At the r2SCAN level, ErSeO₃Cl in Pnma shows a constant-volume heat capacity at 50 K of 34.2 J/(mol K), a constant-volume heat capacity at 100 K of 69.0 J/(mol K), a constant-volume heat capacity at 200 K of 103.2 J/(mol K), a constant-volume heat capacity at 298 K of 120.0 J/(mol K), a constant-volume heat capacity at 600 K of 139.8 J/(mol K) and a constant-volume heat capacity at 1000 K of 145.8 J/(mol K). According to r²SCAN+U, CoMgP₄O₁₂ in C2/c has a constant-volume heat capacity at 50 K of 36 J/(mol K), a constant-volume heat capacity at 100 K of 106 J/(mol K), a constant-volume heat capacity at 200 K of 214 J/(mol K), a constant-volume heat capacity at 298 K of 281 J/(mol K), a constant-volume heat capacity at 600 K of 380 J/(mol K) and a constant-volume heat capacity at 1000 K of 419 J/(mol K).